Simulation summary

According to r2SCAN, GaZr4N2S (P-6m2) has a cell volume V of 124.3 Å³ and a number of formula units Z of 1. At the PBEsol level, Hf3ZrO8 (P-42m, No. 111) shows a cell volume V (12 atoms) of 130.4 Å³. At the GFN1-xTB (tight binding) level, NbW3S8 (P-6m2, No. 187) shows a cell volume V (12 atoms) of 203.2 Å³ and a volume per atom of 16.93 Å³. According to MACE-MPA-0 (machine-learned potential), Ti2Fe3Pt3 (Pmmm) has a cell volume V of 111.6 Å³ and a number of formula units Z of 1.